First-principles data

Formula  Symmetry  Theory  Shear modulus [GPa]  Young's modulus [GPa]  Poisson ratio  Density [g/cm³]  Hydrostatic bulk modulus [GPa]  Universal anisotropy index
orthorhombic Ru1 Si1 Y1  Pnma, #62  r2SCAN meta-GGA  55.0  146  0.32  6.76  138  0.93